r²SCAN+rVV10 predicts that a film of cubic RuAl(110) on rhombohedral Ca2AsI(10-14) has a shortest distance across the interface of 2.55 Å and an interface dipole potential of 1.81 eV.
r²SCAN+rVV10 predicts that a film of fcc Au(111) on α-Bi2Ti4O11(201) has a shortest distance across the interface of 2.26 Å and an interface dipole potential of 0.226 eV.
r²SCAN+rVV10 predicts that a film of δ-Ni2Si(101) on hexagonal BN(0001) has a shortest distance across the interface of 2.31 Å and an interface dipole potential of 1.34 eV.
r²SCAN+rVV10 gives a film of hexagonal MoN(10-10) on monoclinic V2Se9(110) a shortest distance across the interface of 1.98 Å and an interface dipole potential of -0.28 eV.
r²SCAN+rVV10 gives a film of cubic LaMg2(100) on TaN(11-20) [P-62m] a shortest distance across the interface of 2.10 Å.
r²SCAN+rVV10 predicts that a film of cubic LuPd(110) on zircon-type CaCrO4(110) has a shortest distance across the interface of 2.02 Å and an interface dipole potential of -1.79 eV.
r²SCAN+rVV10 predicts that a film of cubic CoGa(110) on cubic K2Se(110) has a shortest distance across the interface of 2.51 Å and an interface dipole potential of 2.01 eV.
r²SCAN+rVV10 gives R-3m As(0001) on I41/amd ScVO4(101) a shortest distance across the interface of 2.93 Å and an interface dipole potential of -0.06 eV.
r²SCAN+rVV10 predicts that a film of tetragonal Pb2ZrTiO6(100) [perovskite (110)] on cubic Si(100) has a shortest distance across the interface of 1.66 Å.
r²SCAN+rVV10 gives Fm-3m VN(100) on P63/mmc YSF(10-10) a shortest distance across the interface of 2.05 Å and an interface dipole potential of 0.120 eV.
r²SCAN+rVV10 predicts that a film of cubic LaMg2(111) on rhombohedral MoS2(0001) has a shortest distance across the interface of 2.57 Å and an interface dipole potential of -1.64 eV.
r²SCAN+rVV10 predicts that a film of cubic ZrN(100) on orthorhombic Cs2S3(110) has a shortest distance across the interface of 2.70 Å and an interface dipole potential of 0.38 eV.
r²SCAN+rVV10 predicts that I4/mmm Pt2Si(100) on Fm-3m RbI(100) has a shortest distance across the interface of 2.85 Å and an interface dipole potential of 2.10 eV.
r²SCAN+rVV10 gives a film of fcc Au(110) on orthorhombic Pb3O4(100) a shortest distance across the interface of 2.25 Å and an interface dipole potential of 0.280 eV.
r²SCAN+rVV10 gives a film of tetragonal CoPt(100) on monoclinic Y2Si2O7(110) a shortest distance across the interface of 2.00 Å and an interface dipole potential of 1.22 eV.
r²SCAN+rVV10 gives a film of cubic LuS(100) on rhombohedral BaGeF6(01-12) a shortest distance across the interface of 2.26 Å and an interface dipole potential of 0.18 eV.